DFT results

Crystal & Symmetry & System & Theory & Result \\
\hline
Ru₅Nb₄Mg & P4/mmm & - & r2SCAN & energy above the hull (EAH) 52 meV per atom; cohesive energy E_c 6.19 eV/atom; Fermi-level density of states 0.76 per eV per atom; bare electronic specific heat coefficient γ 17.9 mJ/(mol K²); ρ 9.53 g/cm³ \\
Al₆CoSi₂ & P-62m & - & r2SCAN & energy above the hull (EAH) 73 meV per atom; cohesive energy E_c 4.06 eV/atom; Fermi-level density of states 0.18 per eV per atom; bare electronic specific heat coefficient γ 3.69 mJ/(mol K²); ρ 3.38 g/cm³ \\
Cr4Rh4Pt5 & I4/m & - & r2SCAN & energy above the hull (EAH) 54 meV per atom; cohesive energy E_c 5.19 eV/atom; Fermi-level density of states 0.95 per eV per atom; bare electronic specific heat coefficient γ 29.0 mJ/(mol K²); ρ 14.34 g/cm³; ΔE_f with SOC -0.257 eV/atom \\
InHf₂ & I4/mmm & - & r2SCAN & energy above the hull (EAH) 0.0 meV per atom; cohesive energy E_c 5.26 eV/atom; Fermi-level density of states 0.40 per eV per atom; bare electronic specific heat coefficient γ 2.82 mJ/(mol K²); ρ 11.93 g/cm³; ΔE_f with SOC -0.226 eV/atom \\
CaNbRh & P4/nmm & - & r²SCAN+rVV10 & energy above the hull (EAH) 44 meV per atom; cohesive energy E_c 5.24 eV/atom; Fermi-level density of states 0.53 per eV per atom; bare electronic specific heat coefficient γ 3.78 mJ/(mol K²); ρ 6.17 g/cm³ \\
Ir₃GdBa₄O₁₂ & C2/m & - & r2SCAN & energy above the hull (EAH) 0.0 meV per atom; cohesive energy E_c 5.60 eV/atom; Fermi-level density of states 0.26 per eV per atom; bare electronic specific heat coefficient γ 12.2 mJ/(mol K²); ρ 8.28 g/cm³; ΔE_f with SOC -2.230 eV/atom \\
D019 InNi₃ & - & (10-10) facet, film thickness 13.7 Å & PBEsol+DMFT & γ 32.580 mJ/(mol K²) \\
CuRhZr & Imm2 & - & r2SCAN & energy above the hull (EAH) 67 meV per atom; cohesive energy E_c 5.53 eV/atom; Fermi-level density of states 0.39 per eV per atom; bare electronic specific heat coefficient γ 2.76 mJ/(mol K²); ρ 9.03 g/cm³ \\
Sn₂Pd₃Ge & P2₁/m & - & r2SCAN & energy above the hull (EAH) 63 meV per atom; cohesive energy E_c 4.20 eV/atom; Fermi-level density of states 0.32 per eV per atom; bare electronic specific heat coefficient γ 4.44 mJ/(mol K²); ρ 9.46 g/cm³; ΔE_f with SOC -0.407 eV/atom \\
LiPtTi₄ & P4/mmm & - & PBEsol+DMFT & γ 9.414 mJ/(mol K²) \\
Ra₂Ge & Pnma & - & r2SCAN & energy above the hull (EAH) 0.0 meV per atom; cohesive energy E_c 2.74 eV/atom; Fermi-level density of states 0.007 per eV per atom; bare electronic specific heat coefficient γ 0.048 mJ/(mol K²); ρ 6.74 g/cm³; ΔE_f with SOC -0.479 eV/atom \\
CrYbSb₃ & Pbcm & - & r2SCAN & energy above the hull (EAH) 22 meV per atom; cohesive energy E_c 3.12 eV/atom; Fermi-level density of states 0.44 per eV per atom; bare electronic specific heat coefficient γ 5.15 mJ/(mol K²); ρ 8.04 g/cm³; ΔE_f with SOC -0.495 eV/atom \\